DFT results

Formula & Space group & Method & Result \\
\hline
monoclinic AlGaV₂O₈ & Cm & HSE12 & unit cell volume 261.0 Å³; number of formula units Z 2; volume per atom 10.87 Å³ \\
orthorhombic In₂O₃ & Pbcn & PBEsol & unit cell volume 246.9 Å³; number of formula units Z 4 \\
AlNb3O6 & R-3 & r2SCAN & unit cell volume (hexagonal axes, 60 atoms) 754.2 Å³ \\
rhombohedral Co₇IrGe₈ & R3 & r2SCAN & unit cell volume (hexagonal axes) 595.5 Å³; number of atoms in the cell 48; volume per atom 12.41 Å³ \\
trigonal Ag₇Au₃Zn & P3m1 & r2SCAN & unit cell volume 197.7 Å³; number of atoms in the cell 11 \\
tetragonal CaTc₂Ge₂ & I4/mmm & PBE & unit cell volume (10 atoms) 185.0 Å³ \\
HfTa2W2C5 & Imm2 & SevenNet-l3i5 (machine-learned potential) & unit cell volume 223.8 Å³; number of formula units Z 2; volume per atom 11.19 Å³ \\
monoclinic In₂GaPAs₂ & Cm & PBEsol & unit cell volume 303.3 Å³; number of formula units Z 2 \\
trigonal TaTi₂Si₃C₆ & P3m1 & MS2 & unit cell volume 142.6 Å³; number of formula units Z 1 \\
tetragonal Mg₂SnGeAs₄ & I4̄ & PBEsol & unit cell volume 417.5 Å³; number of formula units Z 2 \\
rocksalt LiCl & Fm3̄m & PBEsol & unit cell volume 129.6 Å³; number of formula units Z 4; volume per atom 16.20 Å³ \\
cubic In₄Se₃S & Pm3̄m & PBEsol & unit cell volume 191.4 Å³; number of formula units Z 1 \\
Ga(IO3)3 & P63 & r2SCAN & unit cell volume 383.0 Å³; number of atoms in the cell 26 \\
RbAgCu2H4 & F-43m & r2SCAN & unit cell volume (32 atoms) 415.2 Å³ \\
trigonal NiRh₂Be₆ & P3̄m1 & r2SCAN & unit cell volume 169.6 Å³; number of formula units Z 2 \\
triclinic ScZn₂SbSO₅ & P1 & PBEsol & unit cell volume 123.9 Å³; number of formula units Z 1 \\
orthorhombic ordered AlP₀.₇₅Sb₀.₂₅ & Amm2 & GFN1-xTB (tight binding) & unit cell volume 353.3 Å³; number of atoms in the cell 16; volume per atom 22.08 Å³ \\
monoclinic IrCu₃ & C2/m & r2SCAN & unit cell volume 99.03 Å³; number of formula units Z 2; volume per atom 12.38 Å³ \\
orthorhombic CuBiSeCl₂ & Cmcm & rev-vdW-DF2 & unit cell volume 461.0 Å³; number of atoms in the cell 20; volume per atom 23.05 Å³ \\
Sc2GeSe4 & Fd-3m & r2SCAN & unit cell volume 1445 Å³; number of atoms in the cell 56 \\
tetragonal MoRh₆Sn & P4/mmm & PBEsol & unit cell volume (Z = 1) 115.5 Å³; volume per atom 14.44 Å³ \\
trigonal PdNi₂ & P3̄m1 & PBEsol & unit cell volume 36.07 Å³; number of atoms in the cell 3 \\
TiFe & Pm-3m & PBEsol & unit cell volume (2 atoms) 24.71 Å³ \\
monoclinic Sn₇S₅Se₂ & C2/m & r²SCAN+rVV10 & unit cell volume (Z = 2) 696.9 Å³ \\
rhombohedral La₂NiFeO₆ & R3̄ & r²SCAN+U & unit cell volume (hexagonal axes, 30 atoms) 353.4 Å³ \\
antifluorite Na2Se & Fm-3m & r²SCAN+D3(BJ) & unit cell volume 304.0 Å³; number of atoms in the cell 12 \\
cubic As₂O₃ & - & LDA & unit cell volume (Z = 16) 1173 Å³; volume per atom 14.67 Å³ \\
tetragonal LiPd₂Ga & P4/mmm & r2SCAN & unit cell volume (4 atoms) 54.40 Å³ \\
Cd2Hg2SeTe3 & Ima2 & Stillinger-Weber (force field) & unit cell volume 1035 Å³; number of formula units Z 4 \\
tetragonal Sc₂O₃ & P4̄2₁c & PBE & unit cell volume 292.2 Å³; number of atoms in the cell 20 \\
hexagonal Au₃P₂ & P6/mmm & r2SCAN & unit cell volume 133.8 Å³; number of formula units Z 1 \\
Nb2Br7Cl & Cm & PBE+D3(BJ) & unit cell volume 566.4 Å³; number of atoms in the cell 20 \\